* ordered Mg0.5Zn0.5O (Pmmn): hybrid DFT (HSE06) calculated band gap 4.2 eV; vs expt.: Mg0.5Zn0.5O (alloy): band gap 4.5 eV (film, metastable solid solution)
* La3Nb electrode on a-HfO2: DFT (r2SCAN) (remark: a learned potential made the glass) work function of the parted electrode 2.709 eV
* non-crystalline Si0.55Ge0.27Mg0.18O1.82: r²SCAN with HSE06's shift (remark: a learned potential made the glass) calculated Tauc gap 5.200 eV, refractive index at 633 nm 1.567
* AlB2-type MnB2, +1.12% shear strain between [0001] and [11-20]: optB88-vdW net moment 0.0 μB/atom; vs expt.: unstrained MnB2 (AlB2 type, P6/mmm): saturation moment per atom 0.0633 μB
* Bi2O2Te (I4/mmm), +3% uniaxial strain along [001]: HSE03 volume 20 Å³/atom
* PdAl4Si (I4_1/amd): DFT (r2SCAN) resistivity from phonons at 300 K (in the basal plane) 23.90 μΩ cm, resistivity from phonons at 300 K (along c) 22.92 μΩ cm, electron-phonon coupling constant λ 0.334, electrons' mean free path at 300 K 9.854 nm
* L12 Ag3In: HSE12 calculated band gap 0.0 eV
* C16H16Cl2N4 (P-1): hybrid DFT (HSE06) calculated least direct gap 3.68 eV, calculated band gap with spin-orbit coupling 3.68 eV
* non-crystalline Sb0.6Te0.4: r²SCAN+rVV10 (remark: a learned potential made the glass) density 6.004 g/cm³, Young's modulus 24.014 GPa, mean coordination 2.793, mean bond length 2.904 Å, formation energy 0.050 eV/atom
* melilite-type K2CoV2O7: r²SCAN+U volume 17 Å³/atom
* Cu4HfS4 (I-42m): DFT (r2SCAN) mean longitudinal polar phonon 28 meV
* C11H8FeN4O7 (P-1): r²SCAN+rVV10 mean Bader charge (Fe) 1.65 e, mean Bader charge (C) 0.66 e, mean Bader charge (O) -1.24 e, mean Bader charge (N) -1.34 e, mean Bader charge (H) 0.64 e
* monoclinic Cu2SiS3 (Cc): DFT (r2SCAN) thermal expansion at 300 K (a) 9.7 ppm/K, thermal expansion at 300 K (b) 12.9 ppm/K, thermal expansion at 300 K (c) 7.6 ppm/K
* Y4ScAu5 (P4/mmm), (110)-oriented surface, 4.9 Å film: hybrid DFT (HSE06) calculated band gap 0.0 eV
* P-3m1 BaMg2As2(0001) on I4/mmm Nd2O2Te(101), fit 2: r²SCAN+rVV10 work of separation 1.13 J/m², shortest distance across 1.98 Å, interface dipole 1.87 eV
* GaYN2 (P-3m1): DFT (LDA) (remark: doubtful: it includes the strain energy of another functional's geometry) energy of formation -1.3 eV/atom
* TlV3O6(SeO3)2 (P6_3), at 300 K: r²SCAN+rVV10 lattice thermal conductivity 1.1 W/(m K), isotopically pure lattice thermal conductivity 1.2 W/(m K), lattice thermal conductivity in 100 nm grains 1.1 W/(m K), lattice thermal diffusivity 0.50 mm²/s, isochoric heat capacity 2.25 MJ/(m³ K)
* Ba4OI6 (P6_3mc): r²SCAN shifted to the HSE06 gap+SOC refractive index at 589 nm (across c) 2.04, refractive index at 589 nm (along c) 2.05
* Na8HfP4 (Fd-3m): DFT (r2SCAN) distance to the next valence band 0.00 eV
* C30H34 (P-1): r²SCAN+rVV10 energy above hull 104 meV/atom, cohesive energy 4.92 eV/atom, density 1.21 g/cm³
* AgTa(AsO4)2 (P-3m1): DFT (r2SCAN) field gradient Vzz (As) -14.3 ×10²¹ V/m², field gradient's asymmetry (As) 0.00, quadrupole coupling size (As) 108 MHz, highest NQR line (As) 53.8 MHz
* Sr2HgGe (Pm-3m): DFT-PBEsol (remark: doubtful) reflectance at 589 nm 53.37 %, refractive index at 589 nm 1.888, extinction coefficient at 589 nm 2.803, extinction coefficient at 193 nm 1.447
* Nb6VRu (I4/mmm): DFT (r2SCAN) shear modulus 60.7 GPa, Young's modulus 164 GPa, Poisson ratio 0.35, density 8.75 g/cm³, hydrostatic bulk modulus 186 GPa, universal anisotropy index 0.39
* YP5O14 (C2/c), at 600 K: DFT (r2SCAN) frequency below which heat is carried (50%) 43 cm-1, frequency below which heat is carried (90%) 357 cm-1
* Ti2RuOs (Fm-3m): DFT (r2SCAN) energy of formation -0.8 eV/atom
* Bi2CuO4 (I4cm): r²SCAN+U quadrupole coupling size (Cu) 21.9 MHz, highest NQR line (Cu) 11.0 MHz, field gradient Vzz (O) -6.27 ×10²¹ V/m², field gradient's asymmetry (O) 0.18, quadrupole coupling size (O) 3.88 MHz, highest NQR line (O) 1.16 MHz
* TiTaIrCo5 (Pmm2): DFT-PBEsol bulk modulus 269 GPa
* CsNaHgS2 (I-4m2): WC energy of formation -0.8 eV/atom
* LiZr2(AsO4)3 (R-3c): DFT (r2SCAN) bulk over shear modulus 1.98, longitudinal sound speed 5.71 km/s, transverse sound speed 3.14 km/s, mean sound speed 3.50 km/s, Debye temperature 422 K, minimum lattice thermal conductivity 1.1 W/(m K)
* AgCrZrS4 (P2/m): DFT (r2SCAN) calculated least direct gap 0.87 eV
* Ca2LaCu2GaO7 (P1): DFT (r2SCAN) net moment 0.0 μB/atom
* BaPb9W10O40 (I-4): DFT (r2SCAN) density 8.14 g/cm³, energy above competing phases 2 meV/atom, cohesive energy 5.84 eV/atom